First-principles data

Ga2H4LiSc3 (space group P4/mmm, tetragonal) / r2SCAN / total spin moment: 0.00 μB per formula unit
Al2As4GaGeLi (space group R3m, rhombohedral) / r2SCAN / total spin moment: 0.00 μB/formula unit
MnRu4Si3 (space group P4/mmm, tetragonal) / PBE / magnetic moment per formula unit: 0.00 μB
Co5Fe3 (space group Pmm2, orthorhombic) / PBE (remark: another spin order may be lower) / magnetic moment per formula unit: 16.80 μB
AgI3 (space group R-3m) / r²SCAN+rVV10 / total spin moment per formula unit: 0.00 μB
RhSbTm (space group Pnma, orthorhombic) / PBEsol (remark: 4f moments left out) / total magnetic moment: 0.00 μB per formula unit
F3NaOTi (space group Ama2, orthorhombic) / r²SCANh / total spin moment: 0.00 μB/formula unit
CrFeGe (space group P-62m, hexagonal) / r2SCAN / net moment per formula unit: 0.00 μB
Se4TaZr (space group P2/m, monoclinic) / r2SCAN / total magnetic moment: 0.00 μB/formula unit
Se8Ti2VW (space group Cmm2, orthorhombic) / LDA / total magnetic moment per formula unit: 0.22 μ_B
Hg3Te2 (space group P-3m1, trigonal) / r2SCAN / total magnetic moment: 0.00 μB per formula unit
KO2Pr (space group R-3m, rhombohedral) / PBEsol (remark: other calculations of this phase find no net moment) / net magnetic moment: 2.0 μB per formula unit
Cu6I5Cl (space group P3m1) / r²SCAN+rVV10 / total spin moment per formula unit: 0.00 μB
CoLa2NPd (space group P4/mmm, tetragonal) / r2SCAN / net magnetic moment: 0.00 μB/formula unit
Zr3B4 (space group Immm) / r2SCAN (remark: the magnetic order is undecided) / net magnetic moment: 0.24 μB/formula unit
CaMnTiN3 (space group Cm) / r2SCAN (remark: the magnetic order is undecided) / net moment: 0.00 μB/formula unit